Calculated properties

compound  space group  system  method  remark  result
La2O2S(0001) grown on Y2O3(110)  -  -  r²SCAN+rVV10 with HSE06 band edges  -  hole barrier from La2O2S into Y2O3 0.96 eV; electron barrier from Y2O3 into La2O2S -0.63 eV
In2NP  No. 31  -  PET-OMAD-S (machine-learned potential)  -  atomic volume 19.8 Å3/atom
MoFr3F7  No. 127  -  r²SCAN+U  -  ⟨q_Bader⟩(Fr) 0.94 e; ⟨q_Bader⟩(Mo) 2.61 e; ⟨q_Bader⟩(F) -0.78 e
Fm-3m Co2FeAl(111) on Fm-3m BaSe(100)  -  -  r²SCAN+rVV10 with HSE06 band edges  this method failed a lab check: a barrier's change between two metals on one substrate  ΦBn 0.21 eV; ΦBp 2.46 eV
NdBr3 (neodymium(III) bromide)  No. 63  at 300 K  r²SCAN+rVV10  -  heat-carrier mean free path (median) 12 nm; median group velocity vg of the heat carriers 1.6 km/s; median phonon lifetime (heat-carrying modes) 7.8 ps
IrAgNa2F8  No. 10  -  r2SCAN  -  effective mass of electrons along the crystallographic b axis 9.1 m_e; electron mass parallel to the a-axis 15 m_e
delta-Ni2Al3  No. 164  As incorporated on the Ni sublattice (As_Ni), 1 in 18  LDA  -  electronic density of states near the Fermi level (within about 0.4 eV) 0.249 states/eV per atom
Ba5V3O12F  P63/m  -  G₀W₀@r²SCAN  -  theoretical fundamental band gap from G₀W₀ 6.63 eV